SrRhAl4 [Pmma] by r2SCAN meta-GGA => plasma frequency 3.96 eV, rms Fermi velocity 6.47 ×10⁵ m/s, resistivity times mean free path 21.5 ×10⁻¹⁶ Ω m², lowest plasma frequency 3.24 eV, highest plasma frequency 4.54 eV, resistivity times mean free path along best axis 17.1 ×10⁻¹⁶ Ω m²
Ca8In2Ir [C2/m] by r2SCAN meta-GGA => absorption of a small sphere in water (400 to 700 nm) 29 μm²/μm³, absorption of a small sphere in water (700 to 1350 nm) 6.4 μm²/μm³
BaPd2S3 [P41212] by r2SCAN meta-GGA => mean Bader basin volume (Ba) 28.4 Å³, mean Bader basin volume (Pd) 20.1 Å³, mean Bader basin volume (S) 24.9 Å³
Cu2La2O5 [Pbam] by PBEsol+U => strongest infrared line 602 cm-1, strongest infrared line's intensity 814 km/mol, total infrared intensity 6806 km/mol, highest polar longitudinal frequency 645 cm-1